Simulation summary

Calculations on MoScF6 (space group Fm-3m, cubic) with r²SCAN+U yield an energy above the convex hull of 6 meV/atom and a mass per unit volume of 3.14 g/cm3.

With DFT-r2SCAN, we obtain for ScCa2S3 (space group P-3m1, trigonal) a perceptual lightness L* of 31, a CIELAB a* (+ red, − green) of 25, a b* of -16 and a C*_ab of 30.